Simulation summary

[DFT-r2SCAN] Mg2ZnRuO6 (R3): N_3d(EF) of Zn in states/(eV·Zn atom) = 0.072, N_4d(EF) of Ru in states/(eV·Ru atom) = 1.02, N_2p(EF) of O in states/(eV·O atom) = 0.30
[DFT-r2SCAN] gadolinium iron cobalt silicide (GdFeCoSi2) (No. 119): N_5d(EF) of Gd in states/(eV·Gd atom) = 0.48, N_4f(EF) of Gd in states/(eV·Gd atom) = 0.031, N_3d(EF) of Fe in states/(eV·Fe atom) = 0.74, N_3d(EF) of Co in states/(eV·Co atom) = 0.43, N_3p(EF) of Si in states/(eV·Si atom) = 0.15
[DFT-r2SCAN] erbium rhodium germanide (ErRhGe) (No. 62): N_5d(EF) of Er in states/(eV·Er atom) = 0.39, N_4d(EF) of Rh in states/(eV·Rh atom) = 0.36, N_4s(EF) of Ge in states/(eV·Ge atom) = 0.024, N_4p(EF) of Ge in states/(eV·Ge atom) = 0.28
[DFT-r2SCAN] La3RhAg intermetallic (No. 62): N_5d(EF) of La in states/(eV·La atom) = 1.05, N_4f(EF) of La in states/(eV·La atom) = 0.11, N_4d(EF) of Rh in states/(eV·Rh atom) = 0.18, N_4d(EF) of Ag in states/(eV·Ag atom) = 0.047
[DFT-r2SCAN] SrY2Ag2 intermetallic (No. 127): N_4d(EF) of Sr in states/(eV·Sr atom) = 0.92, N_4d(EF) of Y in states/(eV·Y atom) = 1.52, N_4d(EF) of Ag in states/(eV·Ag atom) = 0.044
[DFT-r2SCAN] ScGa2 intermetallic (No. 74): N_3d(EF) of Sc in states/(eV·Sc atom) = 1.00, N_4s(EF) of Ga in states/(eV·Ga atom) = 0.027, N_4p(EF) of Ga in states/(eV·Ga atom) = 0.21
[DFT-r2SCAN] Sc6BiSb3As2 (No. 12): N_4p(EF) of As in states/(eV·As atom) = 0.056
[DFT-r2SCAN] Ir4ZnAl3 (Pmmm): N_5d(EF) of Ir in states/(eV·Ir atom) = 0.17, N_3d(EF) of Zn in states/(eV·Zn atom) = 0.014, N_3p(EF) of Al in states/(eV·Al atom) = 0.075
[r2SCAN+rVV10] Sr7Sb3O2 (No. 139): N_4d(EF) of Sr in states/(eV·Sr atom) = 0.43, N_5s(EF) of Sb in states/(eV·Sb atom) = 0.005, N_5p(EF) of Sb in states/(eV·Sb atom) = 0.056, N_2p(EF) of O in states/(eV·O atom) = 0.015
[DFT-r2SCAN] Ba4Au3 intermetallic (No. 166): N_5d(EF) of Ba in states/(eV·Ba atom) = 0.87, N_5d(EF) of Au in states/(eV·Au atom) = 0.040
[DFT-r2SCAN] scandium magnesium ruthenium carbide (Sc2MgRuC) (No. 123): N_3d(EF) of Sc in states/(eV·Sc atom) = 0.47, N_4d(EF) of Ru in states/(eV·Ru atom) = 0.28, N_2p(EF) of C in states/(eV·C atom) = 0.059
[DFT-r2SCAN] BaSr3Al8 (P3m1): N_5d(EF) of Ba in states/(eV·Ba atom) = 0.45, N_4d(EF) of Sr in states/(eV·Sr atom) = 0.41, N_3p(EF) of Al in states/(eV·Al atom) = 0.34
[DFT-r2SCAN] LaPd3Au9 intermetallic (No. 12): N_5d(EF) of La in states/(eV·La atom) = 0.35, N_4f(EF) of La in states/(eV·La atom) = 0.056, N_4d(EF) of Pd in states/(eV·Pd atom) = 0.32, N_5d(EF) of Au in states/(eV·Au atom) = 0.083
[DFT-r2SCAN] iron neptunium nitride (FeNp2N3) (No. 71): N_3d(EF) of Fe in states/(eV·Fe atom) = 0.83, N_6d(EF) of Np in states/(eV·Np atom) = 0.15, N_5f(EF) of Np in states/(eV·Np atom) = 1.04, N_2p(EF) of N in states/(eV·N atom) = 0.10
[DFT-r2SCAN] tantalum antimonide (Ta3Sb) (No. 123): N_5d(EF) of Ta in states/(eV·Ta atom) = 0.58, N_5s(EF) of Sb in states/(eV·Sb atom) = 0.025, N_5p(EF) of Sb in states/(eV·Sb atom) = 0.073
[DFT-r2SCAN] VCr14Mn (Cmmm): N_3d(EF) of V in states/(eV·V atom) = 0.084, N_3d(EF) of Cr in states/(eV·Cr atom) = 0.12, N_3d(EF) of Mn in states/(eV·Mn atom) = 0.31
[DFT-r2SCAN] AgIn17Ga11 (Cm): N_4d(EF) of Ag in states/(eV·Ag atom) = 0.056, N_5s(EF) of In in states/(eV·In atom) = 0.11, N_5p(EF) of In in states/(eV·In atom) = 0.25, N_4s(EF) of Ga in states/(eV·Ga atom) = 0.083, N_4p(EF) of Ga in states/(eV·Ga atom) = 0.26
[DFT-r2SCAN] Sc4AuGeC (Cmcm): N_3d(EF) of Sc in states/(eV·Sc atom) = 0.55, N_5d(EF) of Au in states/(eV·Au atom) = 0.045, N_4s(EF) of Ge in states/(eV·Ge atom) = 0.007, N_4p(EF) of Ge in states/(eV·Ge atom) = 0.088, N_2p(EF) of C in states/(eV·C atom) = 0.075
[DFT-r2SCAN] BaScMgSn2 intermetallic (No. 119): N_5d(EF) of Ba in states/(eV·Ba atom) = 0.69, N_3d(EF) of Sc in states/(eV·Sc atom) = 1.25, N_5s(EF) of Sn in states/(eV·Sn atom) = 0.066, N_5p(EF) of Sn in states/(eV·Sn atom) = 0.49
[r2SCAN+rVV10] AuGe2Te2 (No. 15): N_5d(EF) of Au in states/(eV·Au atom) = 0.12, N_4s(EF) of Ge in states/(eV·Ge atom) = 0.095, N_4p(EF) of Ge in states/(eV·Ge atom) = 0.17, N_5s(EF) of Te in states/(eV·Te atom) = 0.013, N_5p(EF) of Te in states/(eV·Te atom) = 0.38
[r2SCAN+rVV10] cesium protactinium platinum antimonide (CsPaPt2Sb2) (No. 164): N_6d(EF) of Pa in states/(eV·Pa atom) = 0.82, N_5f(EF) of Pa in states/(eV·Pa atom) = 1.08, N_5d(EF) of Pt in states/(eV·Pt atom) = 0.19, N_5s(EF) of Sb in states/(eV·Sb atom) = 0.004, N_5p(EF) of Sb in states/(eV·Sb atom) = 0.34
[r2SCAN+rVV10] La3CoBi intermetallic (No. 221): N_5d(EF) of La in states/(eV·La atom) = 0.70, N_4f(EF) of La in states/(eV·La atom) = 0.084, N_3d(EF) of Co in states/(eV·Co atom) = 0.26, N_6s(EF) of Bi in states/(eV·Bi atom) = 0.011, N_6p(EF) of Bi in states/(eV·Bi atom) = 0.085
[r2SCAN+rVV10] VTe3 (Cmcm): N_3d(EF) of V in states/(eV·V atom) = 0.67, N_5s(EF) of Te in states/(eV·Te atom) = 0.012, N_5p(EF) of Te in states/(eV·Te atom) = 0.26
[DFT-r2SCAN] MoRh5Pt6 intermetallic (No. 71): N_4d(EF) of Mo in states/(eV·Mo atom) = 0.61, N_4d(EF) of Rh in states/(eV·Rh atom) = 1.44, N_5d(EF) of Pt in states/(eV·Pt atom) = 0.96